DFT results

| Formula | Method | Remark | Ratio of electrical conductivity to relaxation time at room temperature without doping [×10¹⁸ per Ω m s] | Ratio of electrical conductivity to relaxation time at 600 K without doping [×10¹⁸ per Ω m s] | Ratio of electrical conductivity to relaxation time at 900 K without doping [×10¹⁸ per Ω m s] |
|---|---|---|---|---|---|
| eta-Ta2N3 | r2SCAN with spin–orbit coupling | The undoped crystal's own electrons and holes change the coefficient by 10 μV/K or more up to 10²¹ per cm³ at 300 K, up to 10²¹ at 600 K and up to 10²¹ at 900 K, and the second set's often at heavier doping and lower temperature too. Those values hang on the overlap, and on giving electrons and holes the same relaxation time. r2SCAN can close a real gap. HSE06 gives these bands no gap | 130 | 130 | 130 |